DFT results

Within DFT-r2SCAN, TmAu intermetallic (space group Cmcm) is found to have an electronic density of states N(EF) with SO coupling of 0.65 per eV per atom.
Within DFT-r2SCAN, ZrIr2Zn (space group P4/mmm) is found to have an electronic density of states N(EF) with SO coupling of 0.21 per eV per atom and a cohesive energy including spin-orbit coupling of 5.68 eV atom⁻¹.
Within DFT-r2SCAN, La2CuAu2 intermetallic (space group C2/m) is found to have an electronic density of states N(EF) with SO coupling of 0.71 per eV per atom.
Within DFT-r2SCAN, La2IrZnIn intermetallic (space group P21/m) is found to have an electronic density of states N(EF) with SO coupling of 0.59 per eV per atom.
Y2NbPt4Ge3 (yttrium niobium platinum germanide) (space group P-4m2) was studied in DFT-r2SCAN, where its electronic density of states N(EF) with SO coupling equals 0.55 per eV per atom.
Sr2UHfP4 (strontium uranium hafnium phosphide) (space group P2/m) was studied in DFT-r2SCAN, where its electronic density of states N(EF) with SO coupling equals 0.29 per eV per atom.
Within DFT-r2SCAN, La3Cu3Au2 intermetallic (space group Cmcm) is found to have an electronic density of states N(EF) with SO coupling of 0.70 per eV per atom.
Pd3PtGa4 intermetallic (space group R3) was studied in DFT-r2SCAN, where its electronic density of states N(EF) with SO coupling equals 0.24 per eV per atom.
Within DFT-r2SCAN, Cr5Rh6Sb (chromium rhodium antimonide) (space group C2/m) is found to have an electronic density of states N(EF) with SO coupling of 0.73 per eV per atom.
Mg2VIr3 intermetallic (space group Cmmm) was studied in DFT-r2SCAN, where its electronic density of states N(EF) with SO coupling equals 0.25 per eV per atom and its cohesive energy including spin-orbit coupling equals 5.05 eV atom⁻¹.
Within DFT-r2SCAN, Ir6Ga3Sn2B2 (iridium gallium tin boride) (space group P-62m) is found to have an electronic density of states N(EF) with SO coupling of 0.26 per eV per atom.
Sr2Pt12Ge7 (strontium platinum germanide) (space group P-6) was studied in DFT-r2SCAN, where its electronic density of states N(EF) with SO coupling equals 0.37 per eV per atom.